Computed values

With DFT (r2SCAN), we obtain for orthorhombic K2Ni2Sn(CN)4 [Fmm2] a unit cell volume of 883.5 Å³ and a number of atoms in the cell of 52.

Calculations on rhombohedral Bi4SeS5 [R-3m] with r²SCAN+rVV10 yield a unit cell volume (hexagonal axes) of 799.5 Å³, a number of formula units Z of 3 and a volume per atom of 26.65 Å³.

Calculations on monoclinic Ge2O(BO3)2 [C2] with DFT (r2SCAN) yield a unit cell volume of 294.8 Å³ and a number of formula units Z of 2.

With r²SCAN+rVV10, we obtain for orthorhombic LaRhSn2 [Cmcm] a unit cell volume (16 atoms) of 393.6 Å³.

With PET-MAD-S 1.6 (machine-learned potential), we obtain for Cu4In3Bi [C2/c] a unit cell volume of 613.2 Å³ and a number of formula units Z of 4.

With DFT (r2SCAN), we obtain for monoclinic Ba4AlVO8 [Pc] a unit cell volume of 473.8 Å³ and a number of atoms in the cell of 28.

With DFT (r2SCAN), we obtain for Ru4Co4Si3Ge [Pm] a unit cell volume of 145.4 Å³ and a number of formula units Z of 1.

With DFT (LDA), we obtain for trigonal Au2TiF6 [P-31m] a unit cell volume (Z = 1) of 116.7 Å³.

With hybrid DFT (HSE06), we obtain for PdPtSi2 [Pmc21] a unit cell volume (Z = 2) of 118.2 Å³.

Calculations on tetragonal La2ScIn [I4/mmm] with DFT (r2SCAN) yield a unit cell volume (8 atoms) of 236.2 Å³ and a volume per atom of 29.52 Å³.

Calculations on hexagonal Ni3Si [P63/mmc] with GFN1-xTB (tight binding) yield a unit cell volume of 100.8 Å³ and a number of formula units Z of 2.

With hybrid DFT (HSE06), we obtain for rock-salt PbSe [Fm-3m] a unit cell volume of 235.0 Å³ and a number of atoms in the cell of 8.